Calculations on YSb3S6 in P21/m with r2SCAN+rVV10 shifted to the HSE06 gap yield a calculated energy difference ΔE (absorption onset minus band gap) of 0.48 eV, a lowest photon energy with direct absorption coefficient α_dir ≥ 10 μm⁻¹ of 2.62 eV, an α_dir(589 nm) of 1.7 per μm and an ideal solar cell efficiency η (thickness L = 0.5 μm, direct absorption) of 19.4 %. With SevenNet-0+D3(BJ) (machine-learned potential), we obtain for Rb4HfO4 in #121 a second-order elastic constant C44 of 4.97 GPa, a Hill-averaged Poisson ratio of 0.237, a polycrystalline longitudinal sound velocity of 2.487 km s⁻¹, an aggregate shear-wave velocity VS of 1.460 km s⁻¹ and a Debye temperature from elastic wave velocities of 156.7 K. Calculations on TlRaIO6 in #149 with r2SCAN meta-GGA yield a V/N of 17.4 A^3/atom. Calculations on LaCrF7 in P21/c with r2SCAN+U yield a V/N of 15.0 A^3/atom. With SG4, we obtain for a vanadium-on-Nb substitution (site 2 of 2) in Nb3SnS6 in #182 (on 1 of 12 sublattice sites) (remark: doubtful: it includes the strain energy of another functional's geometry) a substitution energy E_sub of 0.71 eV. With r2SCAN meta-GGA, we obtain for Na3Cu2SbO6 in #12 a rigidity modulus of 59.5 GPa, a tensile modulus of 148 GPa, a ν of 0.24, a mass density of 5.09 g/cm^3, an inverse volume compressibility of 86.6 GPa and an elastic anisotropy (universal index) of 0.94. With r2SCAN meta-GGA, we obtain for BaNiCuAl5 in #44 a V/N of 18.5 A^3/atom. With r2SCAN+rVV10, we obtain for Li2PoO3 in #67 a ΔEf of -1.65 eV/atom.